Task: estimate the harmonic phonons (r2SCAN+U, with PBE+U's Born charges) result for K2LiVF6 (Fm-3m).
Answer: ratio of the lowest phonon gap's upper edge to its lower (1 if there is no gap) by r2SCAN+U 1.07, zero-point energy by r2SCAN+U 46.3 meV per atom, vibrational entropy at 298 K by r2SCAN+U 259 J/(mol K) and harmonic heat capacity at 298 K by r2SCAN+U 217 J/(mol K)

Task: estimate the harmonic phonons (r2SCAN+U, with PBEsol+U's Born charges) result for layered LiMnO2.
Answer: ratio of the lowest phonon gap's upper edge to its lower (1 if there is no gap) by r2SCAN+U 1, zero-point energy by r2SCAN+U 67.2 meV per atom, vibrational entropy at 298 K by r2SCAN+U 69.2 J/(mol K) and harmonic heat capacity at 298 K by r2SCAN+U 76.4 J/(mol K)

Experimentally, NaFeO2 (R-3m) has a standard entropy of 88 J/(mol K) (trigonal, 298 K). Experimentally, NaFeO2 (phase not stated) has a heat capacity of 84.24 J/(mol K) (296.11 K).
Q: What does harmonic phonons (r2SCAN+U, with PBE+U's Born charges) give for alpha-NaFeO2?
A: The ratio of the lowest phonon gap's upper edge to its lower (1 if there is no gap) by r2SCAN+U is 1, the zero-point energy by r2SCAN+U is 60.7 meV per atom, the vibrational entropy at 298 K by r2SCAN+U is 74.4 J/(mol K) and the harmonic heat capacity at 298 K by r2SCAN+U is 80.4 J/(mol K).

Q: What does harmonic phonons (r2SCAN+U, with PBEsol+U's Born charges) give for LiNi2CrO4 (I4/mmm)?
A: The ratio of the lowest phonon gap's upper edge to its lower (1 if there is no gap) by r2SCAN+U is 1, the zero-point energy by r2SCAN+U is 67.8 meV per atom, the vibrational entropy at 298 K by r2SCAN+U is 129.6 J/(mol K) and the harmonic heat capacity at 298 K by r2SCAN+U is 152.8 J/(mol K).

Task: estimate the r2SCAN+U, harmonic result for BeNiF6 (R-3).
Answer: ratio of the lowest phonon gap's upper edge to its lower (1 if there is no gap) by r2SCAN+U 1, zero-point energy by r2SCAN+U 67.1 meV per atom and vibrational entropy at 298 K by r2SCAN+U 138.4 J/(mol K)

Task: estimate the harmonic phonons (r2SCAN+U, with PBE+U's Born charges) result for Li2NiF4 (Imma).
Answer: ratio of the lowest phonon gap's upper edge to its lower (1 if there is no gap) by r2SCAN+U 1, zero-point energy by r2SCAN+U 58.2 meV per atom, vibrational entropy at 298 K by r2SCAN+U 137.2 J/(mol K) and harmonic heat capacity at 298 K by r2SCAN+U 142.8 J/(mol K)

Task: estimate the harmonic phonons (r2SCAN+U, with PBEsol+U's Born charges) result for rhombohedral Li3V2(PO4)3.
Answer: ratio of the lowest phonon gap's upper edge to its lower (1 if there is no gap) by r2SCAN+U 1.06, zero-point energy by r2SCAN+U 90.9 meV per atom, vibrational entropy at 298 K by r2SCAN+U 296 J/(mol K) and harmonic heat capacity at 298 K by r2SCAN+U 326 J/(mol K)

Task: estimate the harmonic phonons (r2SCAN+U, with PBE+U's Born charges) result for LiMoF4 (Cmmm).
Answer: ratio of the lowest phonon gap's upper edge to its lower (1 if there is no gap) by r2SCAN+U 1, zero-point energy by r2SCAN+U 53.7 meV per atom, vibrational entropy at 298 K by r2SCAN+U 138.6 J/(mol K) and harmonic heat capacity at 298 K by r2SCAN+U 124.8 J/(mol K)

Q: What does harmonic phonons (r2SCAN+U, with PBE+U's Born charges) give for Ni3MnO4 (Cmmm)?
A: The ratio of the lowest phonon gap's upper edge to its lower (1 if there is no gap) by r2SCAN+U is 1, the zero-point energy by r2SCAN+U is 57.6 meV per atom, the vibrational entropy at 298 K by r2SCAN+U is 156.8 J/(mol K) and the harmonic heat capacity at 298 K by r2SCAN+U is 164.0 J/(mol K).

Experimentally, NiF2 (P42/mnm) has a standard entropy of 73.6 J/(mol K) (298 K) and a heat capacity of 63.9 J/(mol K).
Q: What does harmonic phonons (r2SCAN+U, with PBE+U's Born charges) give for rutile NiF2 (P42/mnm)?
A: The ratio of the lowest phonon gap's upper edge to its lower (1 if there is no gap) by r2SCAN+U is 1, the zero-point energy by r2SCAN+U is 54.2 meV per atom, the vibrational entropy at 298 K by r2SCAN+U is 64.5 J/(mol K) and the harmonic heat capacity at 298 K by r2SCAN+U is 62.4 J/(mol K).

Experimentally, FeO (Fm-3m) has a standard entropy of 59.8 J/(mol K) (298.15 K) and a heat capacity of 49.91 J/(mol K) (298 K).
Task: estimate the harmonic phonons (r2SCAN+U, with PBEsol+U's Born charges) result for FeO (C2/c).
Answer: ratio of the lowest phonon gap's upper edge to its lower (1 if there is no gap) by r2SCAN+U 1, zero-point energy by r2SCAN+U 53.3 meV per atom, vibrational entropy at 298 K by r2SCAN+U 43.6 J/(mol K) and harmonic heat capacity at 298 K by r2SCAN+U 41.8 J/(mol K)

Task: estimate the r2SCAN+U, harmonic result for AgVO3 (R-3).
Answer: ratio of the lowest phonon gap's upper edge to its lower (1 if there is no gap) by r2SCAN+U 1.03, zero-point energy by r2SCAN+U 63.3 meV per atom, vibrational entropy at 298 K by r2SCAN+U 114.5 J/(mol K) and harmonic heat capacity at 298 K by r2SCAN+U 96.5 J/(mol K)

Q: What does r2SCAN+U, harmonic give for LiNiO2 (P21/c)?
A: The ratio of the lowest phonon gap's upper edge to its lower (1 if there is no gap) by r2SCAN+U is 1, the zero-point energy by r2SCAN+U is 70.4 meV per atom and the vibrational entropy at 298 K by r2SCAN+U is 61.2 J/(mol K).

Task: estimate the r2SCAN+U, harmonic result for CeMgF6 (R-3).
Answer: ratio of the lowest phonon gap's upper edge to its lower (1 if there is no gap) by r2SCAN+U 1.4, zero-point energy by r2SCAN+U 47.4 meV per atom and vibrational entropy at 298 K by r2SCAN+U 217.6 J/(mol K)

Task: estimate the harmonic phonons (r2SCAN+U, with PBEsol+U's Born charges) result for Li6AlCrO4F4 (P2/m).
Answer: ratio of the lowest phonon gap's upper edge to its lower (1 if there is no gap) by r2SCAN+U 1, zero-point energy by r2SCAN+U 70.7 meV per atom, vibrational entropy at 298 K by r2SCAN+U 242 J/(mol K) and harmonic heat capacity at 298 K by r2SCAN+U 301 J/(mol K)

Task: estimate the r2SCAN+U, harmonic result for Li4Ni3FeO8 (P-1).
Answer: ratio of the lowest phonon gap's upper edge to its lower (1 if there is no gap) by r2SCAN+U 1, zero-point energy by r2SCAN+U 69.2 meV per atom and vibrational entropy at 298 K by r2SCAN+U 253 J/(mol K)